Calculated properties

Q: What does r2SCAN+DMFT at 600 K with a fixed double counting give for AlMn₄Ti₄ (I4mm)?
A: The magnetic ions' share of the states at the poorer edge of the gap by DMFT, taken as 0 if there is no gap or a wide band sets it is 0.00 % and the electronic heat capacity coefficient by DMFT is 46.8 mJ/(mol K²).

Task: estimate the r2SCAN+DMFT at 600 K with a fixed double counting result for NiVNb (Amm2).
Answer: magnetic ions' share of the states at the poorer edge of the gap by DMFT, taken as 0 if there is no gap or a wide band sets it 0.00 % and electronic heat capacity coefficient by DMFT 7.68 mJ/(mol K²)